MnPd₁₂Sb₃ (space group P4/mmm) | DFT (r2SCAN) | density of states at the Fermi level 0.28 per eV per atom
YMg₂Au₃(112̄0) slab (space group P3̄m1) | DFT (r2SCAN) | E_vac − EF 3.8 eV
RbNaF₂ (space group P4/nmm) | DFT (r2SCAN) | energy above hull (E_hull) 46 meV atom⁻¹ | energy of cohesion 3.76 eV per atom | density 3.40 g/cc
Y₈GeSi₃Te₄ (space group R3̄m) | r2SCAN+rVV10 | density of states at the Fermi level 0.12 per eV per atom
TlAlTe₂ (space group I4/mcm), temperature: 300 | Boltzmann equation in PBEsol | average fractional linewidth Γ/ω at room temperature from the phonon BTE with PBEsol force constants 8.74 %
BaSrGaSi (space group Amm2) | DFT (r2SCAN) | density of states at the Fermi level 0.45 per eV per atom
lithium thiogallate (space group P4̄m2) | PET-MAD-S 1.6+D3(BJ) (machine-learned potential) | minimum optical phonon frequency ω_min at the Γ point (imaginary modes negative) 121.1 cm⁻¹
TaAuZn (space group P4/nmm) | DFT (r2SCAN) | optical reflectivity R at 450 nm 56 % | optical reflectivity R at 550 nm 64 % | optical reflectivity R at 633 nm 62 % | optical reflectivity R at 650 nm 61 %
C18H18Br2N2 (space group P21/c), O on N's site | r2SCAN+rVV10 with HSE06 band edges | number of unpaired electrons in the +1 charge state 0.00 | number of unpaired electrons in the 0 charge state 1 | number of unpaired electrons in the -1 charge state 0.00
Al3As3Si3SeS2 (space group P31m) | rVV10 (remark: doubtful) | conduction-band effective mass 0.47 m₀
La4Rh12B3As (space group Im-3m) | DFT (r2SCAN) | bare plasma frequency ωpl 3.00 eV | rms band velocity at the Fermi level 2.85 ×10⁵ m/s | bulk resistivity × electron mean free path 20.7 ×10⁻¹⁶ Ω m²
RbNaIn₂Si₂ (space group P4mm) | DFT (r2SCAN) | density 3.806 g/cc | average nearest-neighbour interatomic distance 3.000 Å | cell length a 4.508 Å | lattice parameter c 8.464 Å | avg. NN distance at the Rb site (13 neighbors) 3.853 Å